Calculated properties

Q: What does r²SCAN give for Sn15AuCsTe15 [#1]?
A: The cell volume is 1074 Å³ and the number of formula units Z is 1.

Task: estimate the r2SCAN+rVV10 result for K2PdP2 [Cmcm].
Answer: cell volume 479.6 Å³, number of formula units Z 4 and volume per atom 23.98 Å³

Task: estimate the r2SCAN+rVV10 result for double perovskite WMgBa2O6 [#225].
Answer: cell volume 528.0 Å³ and number of formula units Z 4

Q: What does LDA give for Hg2Cu2MgSr [#164]?
A: The cell volume (6 atoms) is 122.1 Å³.

Task: estimate the MACE-MPA-0 (machine-learned potential) result for WTa2C3 [#139].
Answer: cell volume (12 atoms) 131.3 Å³

Q: What does PBEsol give for Al5GaMgSc [#123]?
A: The cell volume (8 atoms) is 136.2 Å³.

Task: estimate the r²SCAN result for ordered CoRh2Ga0.5Al0.5 [#123].
Answer: cell volume (8 atoms) 104.7 Å³

Q: What does PBEsol give for ordered Cd0.75Zn0.25S [#215]?
A: The cell volume is 186.3 Å³ and the number of atoms in the cell is 8.

Q: What does PET-MAD-S 1.6 (machine-learned potential) give for ZnHgTe2 [#33]?
A: The cell volume is 508.4 Å³ and the number of formula units Z is 4.

Q: What does r2SCAN+U give for V3ScMn2Mg8LiO15 [#8]?
A: The cell volume is 585.6 Å³ and the number of atoms in the cell is 60.

Task: estimate the r²SCAN result for Zn5Pt2Sr5 [#12].
Answer: cell volume 655.0 Å³ and number of atoms in the cell 24

Q: What does r²SCAN give for InAuPt2Ba8 [#10]?
A: The cell volume is 583.9 Å³, the number of atoms in the cell is 12 and the volume per atom is 48.66 Å³.

Task: estimate the r2SCAN+D4 result for Cs3OI [#221].
Answer: cell volume (5 atoms) 199.9 Å³

Q: What does SevenNet-l3i5 (machine-learned potential) give for MnVBaP2 [#119]?
A: The cell volume (Z = 2) is 193.2 Å³ and the volume per atom is 19.32 Å³.

Task: estimate the PET-OMat-S (machine-learned potential) result for La5As4Sb [#71].
Answer: cell volume 615.8 Å³, number of formula units Z 2 and volume per atom 30.79 Å³

Q: What does PBEsol give for cubic perovskite SnMgO3?
A: The cell volume is 65.72 Å³ and the number of atoms in the cell is 5.

Q: What does MACE-MPA-0 (machine-learned potential) give for Cu5Pt2Co [#139]?
A: The cell volume is 206.1 Å³ and the number of formula units Z is 2.

Q: What does r2SCAN+rVV10 give for La4N2Te2Se [#12]?
A: The cell volume (18 atoms) is 490.7 Å³.

Task: estimate the MACE-MPA-0 (machine-learned potential) result for RuCoP2 [#11].
Answer: cell volume 101.3 Å³, number of formula units Z 2 and volume per atom 12.67 Å³

Task: estimate the PBE0 result for Sn2PbZnP3Sb [#1].
Answer: cell volume (Z = 1) 218.9 Å³

Task: estimate the PBEsol result for ZnBaO2 [#152].
Answer: cell volume (Z = 3) 197.4 Å³

Q: What does r²SCAN give for B2 RhFe?
A: The cell volume is 26.80 Å³ and the number of atoms in the cell is 2.

Q: What does PBE give for Ta2Nb3P5 [R-3m]?
A: The cell volume (hexagonal axes) is 488.3 Å³ and the number of formula units Z is 3.

Q: What does r2SCAN+rVV10 give for ordered Sn0.5Si0.5Se0.5S0.5 [#11]?
A: The cell volume (8 atoms) is 189.3 Å³.